Calculated properties

Calculations on In$_2$SeS (P$\bar{6}$m2, #187) with PET-OMat-S+D3(BJ) (machine-learned potential) yield a volume of the unit cell of 222.9 Å³, a number of atoms in the cell of 8 and a volume per atom of 27.86 Å³.
Calculations on KLiGa$_2$S$_4$ (I$\bar{4}$, #82) with PET-OMAD-S (machine-learned potential) yield a volume of the conventional unit cell of 359.7 Å³ and a number of formula units Z of 2.
With r2SCAN meta-GGA, we obtain for CsRbThSnS$_4$ (P2/m, #10) a volume of the conventional unit cell of 246.7 Å³ and a number of formula units Z of 1.
Calculations on Rb$_5$KMo$_2$Se$_8$ (P$\bar{4}$2m, #111) with r2SCAN meta-GGA yield a unit cell volume of 559.7 Å³ and a number of formula units Z of 1.
Calculations on LiZnPdF$_6$ (P4$_2$nm, #102) with r2SCAN meta-GGA yield a unit-cell volume of 204.5 Å³, a number of formula units Z of 2 and a volume per atom of 11.36 Å³.
Calculations on Li$_{16}$Sb$_2$N$_8$O (R$\bar{3}$, #148) with PET-OMat-S (machine-learned potential) yield a conventional cell volume (hexagonal axes) of 801.3 Å³, a number of atoms in the cell of 81 and a volume per atom of 9.892 Å³.
Calculations on Na$_5$Ca$_7$Co$_4$N$_{12}$ (Pm, #6) with r2SCAN meta-GGA yield a volume of the unit cell (28 atoms) of 436.2 Å³.
With AM05, we obtain for ZrO2 (P42/nmc) a cell volume of 67.17 Å³, a number of formula units Z of 2 and a volume per atom of 11.20 Å³.
Calculations on B2 TiZn (Pm$\bar{3}$m, #221) with r2SCAN meta-GGA yield a unit-cell volume of 30.46 Å³, a number of formula units Z of 1 and a volume per atom of 15.23 Å³.
Calculations on MnGe2O5 (Pnma) with HSE06 hybrid DFT yield a cell volume (32 atoms) of 415.0 Å³ and a volume per atom of 12.97 Å³.
With r2SCAN meta-GGA, we obtain for InAl$_2$P$_2$As (I$\bar{4}$m2, #119) a unit cell volume of 274.7 Å³, a number of atoms in the cell of 12 and a volume per atom of 22.89 Å³.
Calculations on Cs$_2$KOI (P4/mmm, #123) with SevenNet-l3i5 (machine-learned potential) yield a conventional cell volume of 194.5 Å³ and a number of formula units Z of 1.
With r2SCAN meta-GGA, we obtain for LiAl$_5$ (Cmmm, #65) a unit cell volume of 192.2 Å³ and a number of formula units Z of 2.
With Stillinger-Weber (force field), we obtain for Cd3STe2 (Cm) a cell volume of 368.6 Å³ and a number of atoms in the cell of 12.
Calculations on La$_4$O$_3$N (Cmmm, #65) with r2SCAN meta-GGA yield a unit-cell volume of 278.6 Å³, a number of atoms in the cell of 16 and a volume per atom of 17.41 Å³.
Calculations on delafossite CuRhO$_2$ with r2SCAN meta-GGA yield a unit cell volume (hexagonal axes, 12 atoms) of 140.4 Å³ and a volume per atom of 11.70 Å³.
With OFR2, we obtain for HfZr$_2$In (P4/mmm, #123) a conventional cell volume (Z = 1) of 85.97 Å³.
Calculations on CuAu-ordered InGaP$_2$ (P$\bar{4}$m2, #115) with PET-OMat-S (machine-learned potential) yield a unit cell volume of 94.22 Å³, a number of formula units Z of 1 and a volume per atom of 23.55 Å³.
Calculations on Cd2HgS2Te (Imm2) with DFT (PBEsol) yield a unit-cell volume of 333.3 Å³ and a number of atoms in the cell of 12.
With r2SCAN meta-GGA, we obtain for NaLaNb2O7 (I-4m2) a conventional cell volume of 322.7 Å³ and a number of formula units Z of 2.
Calculations on SrHgPCl (Pmm2, #25) with MACE-MPA-0 (machine-learned potential) yield a cell volume of 120.8 Å³ and a number of atoms in the cell of 4.
Calculations on Tl2CdSiS4 (I-42m) with MACE-MPA-0 (machine-learned potential) yield a unit-cell volume of 417.3 Å³, a number of formula units Z of 2 and a volume per atom of 26.08 Å³.
With DFT (PBEsol), we obtain for Zn5Se4Te (I-4m2) a unit cell volume of 468.3 Å³ and a number of formula units Z of 2.
Calculations on NiCuCl$_6$ (R$\bar{3}$, #148) with r2SCAN meta-GGA yield a conventional cell volume (hexagonal axes) of 475.6 Å³, a number of formula units Z of 3 and a volume per atom of 19.82 Å³.
Calculations on Pd$_5$Ga$_4$O$_{16}$ (C2/m, #12) with r2SCAN meta-GGA yield a conventional cell volume (Z = 2) of 668.0 Å³.
Calculations on ZnPtF6 (R-3) with r2SCAN meta-GGA yield a volume of the conventional unit cell (hexagonal axes) of 295.0 Å³ and a number of atoms in the cell of 24.
Calculations on TiP (Fm$\bar{3}$m, #225) with BLYP yield a unit cell volume of 131.3 Å³, a number of formula units Z of 4 and a volume per atom of 16.41 Å³.
With r2SCAN+rVV10, we obtain for PbCdSiS$_4$ (Ama2, #40) a cell volume V (Z = 4) of 655.2 Å³.
Calculations on MnP-type NiGe with MACE-MPA-0 (machine-learned potential) yield a conventional cell volume of 109.7 Å³ and a number of formula units Z of 4.
With SevenNet-l3i5 (machine-learned potential), we obtain for Sr$_2$BiAsO$_2$Te$_3$ (Cm, #8) a cell volume V (18 atoms) of 498.0 Å³ and a volume per atom of 27.67 Å³.
With r2SCAN meta-GGA, we obtain for TiRu$_2$Ge (Fm$\bar{3}$m, #225) a volume of the conventional unit cell (16 atoms) of 220.3 Å³.
With r2SCAN+U, we obtain for CsNiGaF6 (Imma) a volume of the unit cell of 540.7 Å³, a number of formula units Z of 4 and a volume per atom of 15.02 Å³.